DFT results

Within r²SCAN, CuAu₃ (Pm3̄m, no. 221) (remark: metallic, and in good metals electrons carry most of the heat) is found to have a Wiedemann–Franz estimate of κe at T = 300 K of 150 W/m-K, a bulk/shear modulus ratio of 5.52, a longitudinal sound velocity of 3.37 km s⁻¹, a shear wave velocity of 1.29 km s⁻¹, an average speed of sound of 1.46 km s⁻¹, a characteristic Debye temperature Θ of 172 K and a κ_min of 0.52 W/m-K.

Within MACE-MPA-0 (machine-learned potential), tantalum substituting for tungsten (Ta_W) (site 1 of 2) in W₄MoC₅ (P6̄m2, no. 187) (1 out of 16) is found to have a substitution energy of -0.24 eV.